DFT results

MACE-MPA-0 (machine-learned potential) run on V5RhAl2 [P-4m2] finished: formation enthalpy = -0.30 eV/atom
DFT-r2SCAN run on Mn5Ni [Amm2] finished: density ρ = 8.891 g/cm³, mean nearest-neighbour distance = 2.414 Å, unit cell dimension a = 3.937 Å, length of lattice vector b = 2.449 Å, c-axis lattice parameter = 12.91 Å, mean distance between the nickel site and the 12 closest atoms = 2.452 Å
r²SCAN+rVV10 run on a-Hf0.83Lu0.17O0.766N0.766 (remark: a learned potential made the glass; this method failed its lab check; its conductivities tend to be low) finished: Allen–Feldman κ at 100 K = 0.423 W/(m·K), Allen–Feldman κ at 150 K = 0.563 W/(m·K), Allen–Feldman κ at 200 K = 0.671 W/(m·K), Allen–Feldman κ at 250 K = 0.752 W/(m·K), Allen–Feldman κ at 400 K = 0.884 W/(m·K), Allen–Feldman κ at 500 K = 0.926 W/(m·K)
DFT-HSE06 run on Zn3(AsO4)2 [P21/c], Co_Zn, 2a (0, 0, 0) finished: (+/0) donor level above the valence band = 1.16 eV, donor ionization energy (+/0) = 3.22 eV
r²SCAN+rVV10 shifted to the HSE06 gap run on C10H12N2O11S2U [P-1] finished: absorption threshold for vertical transitions at α = 1 μm⁻¹ = 4.15 eV, calculated optical absorption onset relative to Eg = 0.03 eV, absorption threshold for vertical transitions at α = 10 μm⁻¹ = 4.40 eV, absorption coefficient at 589 nm from direct transitions = 0.00 per μm, ideal solar cell efficiency for a 0.5 μm thick absorber with direct absorption only = 0.0 %
r²SCAN+rVV10 run on C12H8BrCuN2 [P-1] finished: C44 = 4.5 GPa, C55 = 10.9 GPa, C66 = 6.3 GPa, C14 = -1.6 GPa, C15 = -5.3 GPa, C16 = 2.8 GPa
DFT-r2SCAN run on Sr2Ni3CuSi2 [P3m1], (10-11) surface, ending in half a plane of Ni over Cu finished: work function Φ = 3.21 eV
r²SCAN+rVV10 shifted to the HSE06 gap run on Ag2MnSnTe4 [I-42m] finished: calculated optical absorption onset relative to Eg = 0.04 eV, absorption threshold for vertical transitions at α = 10 μm⁻¹ = 1.51 eV, absorption coefficient at 589 nm from direct transitions = 14 per μm, ideal solar cell efficiency for a 0.5 μm thick absorber with direct absorption only = 24.5 %